Computed values

SnIn4S7 [P-3m1] / DFT-LDA / volume of the conventional unit cell: 256.0 Å³ / number of atoms in the cell: 12 / volume per atom: 21.33 Å³
MgHgSe2 [P3m1] / PET-MAD-S 1.6 (machine-learned potential) / volume of the conventional unit cell: 112.3 Å³ / number of formula units Z: 1
RuCoAl2 [P4/mmm] / PET-OMat-S (machine-learned potential) / volume of the conventional unit cell: 50.73 Å³ / number of formula units Z: 1
LaRhGe [C2/m] / r2SCAN+SOC / volume of the conventional unit cell (Z = 4): 267.8 Å³ / volume per atom: 22.32 Å³
K2InBO4 [F-43m] / PET-MAD-S 1.6 (machine-learned potential) / volume of the conventional unit cell (32 atoms): 505.4 Å³ / volume per atom: 15.79 Å³
Ag2CuTaTe4 [P-42m] / r2SCAN+D3(BJ)-ATM / volume of the conventional unit cell: 239.7 Å³ / number of atoms in the cell: 8
Sr2CdSb2 [Cmc21] / DFT (PBEsol) / volume of the conventional unit cell (20 atoms): 651.8 Å³ / volume per atom: 32.59 Å³
InFeF6 [P-1] / r2SCAN meta-GGA / volume of the conventional unit cell (Z = 1): 109.0 Å³
Hf4C2SbTe [P-6m2] / rev-vdW-DF2 / volume of the conventional unit cell: 140.4 Å³ / number of atoms in the cell: 8
pseudo-hollandite RbCr5Se8 / r2SCAN meta-GGA / volume of the conventional unit cell: 618.0 Å³ / number of formula units Z: 2 / volume per atom: 22.07 Å³
Cs2UO4 [I4/mmm] / DFT (PBEsol) / volume of the conventional unit cell: 283.4 Å³ / number of formula units Z: 2
Hf2Te3 [R-3] / r2SCAN+rVV10 / volume of the conventional unit cell (hexagonal axes): 826.8 Å³ / number of formula units Z: 6
VCrFe10Pd4 [Cmmm] / DFT (PBEsol) (remark: doubtful) / volume of the conventional unit cell (32 atoms): 387.8 Å³ / volume per atom: 12.12 Å³
BaMg2Ni [Cmcm] / r2SCAN meta-GGA / volume of the conventional unit cell (Z = 4): 417.4 Å³
Ti2Cr [I4/mmm] / DFT (PBEsol) / volume of the conventional unit cell (Z = 2): 87.44 Å³
DyCrGeO5 [Pbam] / r2SCAN+U / volume of the conventional unit cell (Z = 4): 351.4 Å³ / volume per atom: 10.98 Å³
TaNb4 [I4/mmm] / mBEEF / volume of the conventional unit cell (10 atoms): 174.8 Å³ / volume per atom: 17.48 Å³
Ba2TiNbO6 [P4/mmm] / DFT (PBEsol) / volume of the conventional unit cell (Z = 1): 130.4 Å³
Ba2TiO2S2 [P21/m] / r2SCAN meta-GGA / volume of the conventional unit cell: 332.3 Å³ / number of formula units Z: 2
In2AlGaN3As [Pm] / PET-OMAD-S (machine-learned potential) / volume of the conventional unit cell: 123.7 Å³ / number of formula units Z: 1
Mg2SSe [I-42d] / r2SCAN meta-GGA / volume of the conventional unit cell: 388.9 Å³ / number of formula units Z: 4
Cs2SrSnI6 [P4/mmm] / r2SCAN+rVV10 / volume of the conventional unit cell (Z = 1): 493.8 Å³ / volume per atom: 49.38 Å³
Sb2O3 [Fd-3m] / r2SCAN meta-GGA / volume of the conventional unit cell (Z = 16): 1443 Å³ / volume per atom: 18.04 Å³
rock-salt TlCl / MS2 / volume of the conventional unit cell (Z = 4): 262.2 Å³